Computed values

* MgLa₂SiO₆ in R3̄, #148: DD-r2SCANH theoretical band gap 6.37 eV